Simulation summary

With DFT (PBE), we obtain for PbGeCl4 (C2/m) a unit cell volume of 320.6 Å³, a number of atoms in the cell of 12 and a volume per atom of 26.72 Å³.
With r2SCAN meta-GGA, we obtain for CaEu3Nb2O9 (P-3m1) a unit cell volume of 213.3 Å³ and a number of atoms in the cell of 15.
Calculations on CaInTe2 (P4/mmm, #123) with r2SCAN+rVV10 yield a unit cell volume of 124.4 Å³, a number of atoms in the cell of 4 and a volume per atom of 31.10 Å³.
Calculations on Ba2HfZrP4 (P4mm) with DFT (PBEsol) yield a unit cell volume of 220.4 Å³ and a number of formula units Z of 1.
Calculations on wurtzite ZnO (P6_3mc, #186) with DFT (PBE) yield a unit cell volume (Z = 2) of 49.34 Å³.
With r2SCAN+D4, we obtain for GaSeI (P3m1, #156) a unit cell volume (3 atoms) of 90.93 Å³ and a volume per atom of 30.31 Å³.
Calculations on Li2SrTa2O7 (I4/mmm, #139) with DFT (PBEsol) yield a unit cell volume (24 atoms) of 283.1 Å³ and a volume per atom of 11.79 Å³.
Calculations on ZnMn2N3 (R3m, #160) with r2SCAN meta-GGA yield a unit cell volume (hexagonal axes, Z = 3) of 174.4 Å³ and a volume per atom of 9.690 Å³.
Calculations on HfWTi2C4 (Pmmm, #47) with PET-OMat-S (machine-learned potential) yield a unit cell volume of 86.48 Å³, a number of formula units Z of 1 and a volume per atom of 10.81 Å³.
With r2SCAN meta-GGA, we obtain for theta-CuAl2 (I4/mcm) a unit cell volume (Z = 4) of 172.2 Å³.
With PET-MAD-S 1.6 (machine-learned potential), we obtain for ordered InP0.8Sb0.2 (I-4, #82) a unit cell volume (20 atoms) of 546.3 Å³.
Calculations on VTaNbC3 (P3m1, #156) with DFT (PBE) yield a unit cell volume of 63.50 Å³, a number of formula units Z of 1 and a volume per atom of 10.58 Å³.
Calculations on Ca8Ta11NbO38 (P2, #3) with r2SCANh yield a unit cell volume of 790.0 Å³ and a number of formula units Z of 1.
With r2SCAN meta-GGA, we obtain for HfSnTe2Se2 (C2, #5) a unit cell volume of 441.7 Å³ and a number of formula units Z of 2.
Calculations on Hf2TiRh3 (P4/mmm, #123) with r2SCAN meta-GGA yield a unit cell volume of 97.98 Å³ and a number of formula units Z of 1.
Calculations on AgCrO3F (C2/m, #12) with r2SCAN+rVV10 yield a unit cell volume (Z = 4) of 328.9 Å³.
With SevenNet-l3i5 (machine-learned potential), we obtain for Cd3Zn2SSe4 (R3m) a unit cell volume (hexagonal axes) of 798.4 Å³, a number of formula units Z of 3 and a volume per atom of 26.61 Å³.
With r2SCAN meta-GGA, we obtain for BaSrSn2S4 (P2/m, #10) a unit cell volume of 222.4 Å³ and a number of formula units Z of 1.
With PET-OMat-S (machine-learned potential), we obtain for InCuSb (F-43m, #216) a unit cell volume (12 atoms) of 274.3 Å³ and a volume per atom of 22.86 Å³.
With r2SCAN+rVV10, we obtain for Rb2IBr8 (P-1, #2) a unit cell volume (Z = 1) of 391.5 Å³.
Calculations on MgCdIn4Te8 (F-43m) with PET-OMAD-S (machine-learned potential) yield a unit cell volume of 1819 Å³ and a number of formula units Z of 4.
With N12, we obtain for Cr2Ru (Fd-3m) a unit cell volume of 286.2 Å³ and a number of formula units Z of 8.
With DFT (PBEsol), we obtain for Co2CuAl3 (Cmmm, #65) a unit cell volume of 141.4 Å³ and a number of formula units Z of 2.
Calculations on TlCl2Br (Cm, #8) with r2SCAN+D3(BJ) yield a unit cell volume (Z = 4) of 478.6 Å³ and a volume per atom of 29.91 Å³.